Computed values

When monoclinic intermetallic Ca$_{3}$Mg$_{2}$Rh (C2/c) is calculated with r²SCAN, the plasma frequency is 3.44 eV, the rms Fermi velocity is 4.40 ×10⁵ m/s, the resistivity times mean free path is 19.5 ×10⁻¹⁶ Ω m², the lowest plasma frequency is 3.10 eV, the highest plasma frequency is 3.77 eV and the resistivity times mean free path along best axis is 17.1 ×10⁻¹⁶ Ω m².
We ran r²SCAN on rhombohedral Ba2Au6AlBi (No. 166) and found that its plasma frequency is 3.13 eV, its rms Fermi velocity is 5.25 ×10⁵ m/s, its resistivity times mean free path is 28.6 ×10⁻¹⁶ Ω m², its lowest plasma frequency is 2.91 eV, its highest plasma frequency is 3.24 eV and its resistivity times mean free path along best axis is 25.9 ×10⁻¹⁶ Ω m².
We ran r²SCAN on orthorhombic lanthanum zinc germanide La$_{2}$ZnGe$_{3}$ (Pmm2) and found that its plasma frequency is 3.21 eV, its rms Fermi velocity is 5.46 ×10⁵ m/s, its resistivity times mean free path is 27.3 ×10⁻¹⁶ Ω m², its lowest plasma frequency is 2.49 eV, its highest plasma frequency is 3.59 eV and its resistivity times mean free path along best axis is 23.4 ×10⁻¹⁶ Ω m².
When tetragonal intermetallic ZrPd$_{6}$Zn (P4/mmm) is calculated with r²SCAN, the plasma frequency is 3.94 eV, the rms Fermi velocity is 4.16 ×10⁵ m/s, the resistivity times mean free path is 15.7 ×10⁻¹⁶ Ω m², the lowest plasma frequency is 3.79 eV, the highest plasma frequency is 4.22 eV and the resistivity times mean free path along best axis is 12.6 ×10⁻¹⁶ Ω m².
When orthorhombic manganese iron aluminum silicide MnFeAlSi (Pmmm) is calculated with r²SCAN, the plasma frequency is 3.24 eV, the rms Fermi velocity is 4.00 ×10⁵ m/s, the resistivity times mean free path is 19.6 ×10⁻¹⁶ Ω m², the lowest plasma frequency is 2.95 eV, the highest plasma frequency is 3.52 eV and the resistivity times mean free path along best axis is 15.9 ×10⁻¹⁶ Ω m².
We ran r²SCAN on monoclinic intermetallic Ba$_{7}$AgAu$_{4}$ (Cm) and found that its plasma frequency is 1.99 eV, its rms Fermi velocity is 3.07 ×10⁵ m/s, its resistivity times mean free path is 40.3 ×10⁻¹⁶ Ω m², its lowest plasma frequency is 1.63 eV, its highest plasma frequency is 2.25 eV and its resistivity times mean free path along best axis is 31.7 ×10⁻¹⁶ Ω m².
We ran r²SCAN on orthorhombic intermetallic Zn$_{5}$GaAl$_{2}$ (Immm) and found that its plasma frequency is 9.18 eV, its rms Fermi velocity is 12.7 ×10⁵ m/s, its resistivity times mean free path is 7.78 ×10⁻¹⁶ Ω m², its lowest plasma frequency is 8.11 eV, its highest plasma frequency is 10.09 eV and its resistivity times mean free path along best axis is 6.64 ×10⁻¹⁶ Ω m².
We ran r2SCAN+rVV10 on AuTlSb (Pna21) and found that its plasma frequency is 2.09 eV, its rms Fermi velocity is 5.26 ×10⁵ m/s, its resistivity times mean free path is 62.5 ×10⁻¹⁶ Ω m², its lowest plasma frequency is 1.72 eV, its highest plasma frequency is 2.56 eV and its resistivity times mean free path along best axis is 43.9 ×10⁻¹⁶ Ω m².